Computed values

CdAlSbTe (R3m), electrons by r2SCAN + SOC => Seebeck coefficient at 600 K and a carrier concentration of 1e+18 cm⁻³ -368 μV/K, Seebeck coefficient at 600 K and a carrier concentration of 1e+19 cm⁻³ -224 μV/K, Seebeck coefficient at 600 K and a carrier concentration of 1e+20 cm⁻³ -161 μV/K
GaAlO$_{3}$ (Pna2$_{1}$), holes by r2SCAN + SOC (remark: The holes are so heavy that they may hop rather than move in bands, which the calculation assumes) => Seebeck coefficient at 600 K and a carrier concentration of 1e+18 cm⁻³ 834 μV/K, Seebeck coefficient at 600 K and a carrier concentration of 1e+19 cm⁻³ 636 μV/K, Seebeck coefficient at 600 K and a carrier concentration of 1e+20 cm⁻³ 438 μV/K, Seebeck coefficient at 600 K and a carrier concentration of 1e+21 cm⁻³ 238 μV/K
Bi$_{2}$O$_{2}$S (bismuth oxysulphide) (P$\bar{3}$m1), holes by r2SCAN + SOC => Seebeck coefficient at 600 K and a carrier concentration of 1e+18 cm⁻³ 738 μV/K, Seebeck coefficient at 600 K and a carrier concentration of 1e+19 cm⁻³ 540 μV/K, Seebeck coefficient at 600 K and a carrier concentration of 1e+20 cm⁻³ 344 μV/K, Seebeck coefficient at 600 K and a carrier concentration of 1e+21 cm⁻³ 160 μV/K
Cu$_{2}$CdO$_{4}$ (I4$_{1}$/a), electrons by HSE06 + SOC => Seebeck coefficient at 600 K and a carrier concentration of 1e+18 cm⁻³ -655 μV/K, Seebeck coefficient at 600 K and a carrier concentration of 1e+19 cm⁻³ -457 μV/K, Seebeck coefficient at 600 K and a carrier concentration of 1e+20 cm⁻³ -262 μV/K, Seebeck coefficient at 600 K and a carrier concentration of 1e+21 cm⁻³ -94 μV/K
Zr(PO$_{4}$)F (C2/c), electrons by HSE06 + SOC => Seebeck coefficient at 600 K and a carrier concentration of 1e+18 cm⁻³ -736 μV/K, Seebeck coefficient at 600 K and a carrier concentration of 1e+19 cm⁻³ -538 μV/K, Seebeck coefficient at 600 K and a carrier concentration of 1e+20 cm⁻³ -340 μV/K, Seebeck coefficient at 600 K and a carrier concentration of 1e+21 cm⁻³ -151 μV/K
Ba3Al4O9 (P-1), holes by r2SCAN + SOC (remark: The holes are so heavy that they may hop rather than move in bands, which the calculation assumes) => Seebeck coefficient at 600 K and a carrier concentration of 1e+18 cm⁻³ 775 μV/K, Seebeck coefficient at 600 K and a carrier concentration of 1e+19 cm⁻³ 577 μV/K, Seebeck coefficient at 600 K and a carrier concentration of 1e+20 cm⁻³ 378 μV/K, Seebeck coefficient at 600 K and a carrier concentration of 1e+21 cm⁻³ 183 μV/K
CuMg$_{2}$InSe$_{4}$ (Cm), electrons by r2SCAN + SOC (remark: The undoped crystal's own electrons and holes change the coefficient by 10 μV/K or more up to 10¹⁸ per cm³ at 600 K and up to 10¹⁹ at 900 K, and the second set's often at heavier doping and lower temperature too. Those values hang on the gap, and on giving electrons and holes the same relaxation time. r2SCAN usually makes a gap too narrow. HSE06 gives these bands a gap of 1.02 eV) => Seebeck coefficient at 600 K and a carrier concentration of 1e+18 cm⁻³ -172 μV/K, Seebeck coefficient at 600 K and a carrier concentration of 1e+19 cm⁻³ -148 μV/K, Seebeck coefficient at 600 K and a carrier concentration of 1e+20 cm⁻³ -58 μV/K
Sr$_{2}$CrN$_{3}$ (P$\bar{1}$), electrons by r2SCAN + SOC (remark: The undoped crystal's own electrons and holes change the coefficient by 10 μV/K or more up to 10¹⁹ per cm³ at 900 K, and the second set's often at heavier doping and lower temperature too. Those values hang on the gap, and on giving electrons and holes the same relaxation time. r2SCAN usually makes a gap too narrow. HSE06 gives these bands a gap of 1.94 eV) => Seebeck coefficient at 600 K and a carrier concentration of 1e+18 cm⁻³ -699 μV/K, Seebeck coefficient at 600 K and a carrier concentration of 1e+19 cm⁻³ -506 μV/K, Seebeck coefficient at 600 K and a carrier concentration of 1e+20 cm⁻³ -308 μV/K, Seebeck coefficient at 600 K and a carrier concentration of 1e+21 cm⁻³ -123 μV/K
HgGeTe (P3m1), electrons by r2SCAN + SOC (remark: The undoped crystal's own electrons and holes change the coefficient by 10 μV/K or more up to 10²¹ per cm³ at 300 K, up to 10²¹ at 600 K and up to 10²¹ at 900 K, and the second set's often at heavier doping and lower temperature too. Those values hang on the overlap, and on giving electrons and holes the same relaxation time. r2SCAN can close a real gap. HSE06 gives these bands no gap) => Seebeck coefficient at 600 K and a carrier concentration of 1e+18 cm⁻³ -11 μV/K, Seebeck coefficient at 600 K and a carrier concentration of 1e+19 cm⁻³ -11 μV/K, Seebeck coefficient at 600 K and a carrier concentration of 1e+20 cm⁻³ -11 μV/K, Seebeck coefficient at 600 K and a carrier concentration of 1e+21 cm⁻³ -10 μV/K
LiYS$_{2}$ (R$\bar{3}$m), holes by HSE06 + SOC => Seebeck coefficient at 600 K and a carrier concentration of 1e+18 cm⁻³ 642 μV/K, Seebeck coefficient at 600 K and a carrier concentration of 1e+19 cm⁻³ 444 μV/K, Seebeck coefficient at 600 K and a carrier concentration of 1e+20 cm⁻³ 249 μV/K, Seebeck coefficient at 600 K and a carrier concentration of 1e+21 cm⁻³ 102 μV/K
ordered W$_{0.25}$Mo$_{0.75}$Te$_{0.5}$Se$_{1.5}$ (P3m1), holes by HSE06 + SOC => Seebeck coefficient at 600 K and a carrier concentration of 1e+18 cm⁻³ 619 μV/K, Seebeck coefficient at 600 K and a carrier concentration of 1e+19 cm⁻³ 428 μV/K, Seebeck coefficient at 600 K and a carrier concentration of 1e+20 cm⁻³ 230 μV/K, Seebeck coefficient at 600 K and a carrier concentration of 1e+21 cm⁻³ 54 μV/K
Sr$_{2}$(CN$_{2}$)Cl$_{2}$ (C2/m), electrons by r2SCAN + SOC => Seebeck coefficient at 600 K and a carrier concentration of 1e+18 cm⁻³ -500 μV/K, Seebeck coefficient at 600 K and a carrier concentration of 1e+19 cm⁻³ -305 μV/K, Seebeck coefficient at 600 K and a carrier concentration of 1e+20 cm⁻³ -139 μV/K, Seebeck coefficient at 600 K and a carrier concentration of 1e+21 cm⁻³ -97 μV/K